crystal; symmetry; functional; result
Ir₃Si₇; Im3̄m; r²SCAN shifted to the HSE06 gap; "coefficient of direct absorption for 589 nm light 17 per μm; η_max of an ideal 0.5 μm thick solar cell (direct transitions only) 21.9 %"
Ta₆ScCl₁₈; R3̄; r²SCAN shifted to the HSE06 gap; coefficient of direct absorption for 589 nm light 1.7 per μm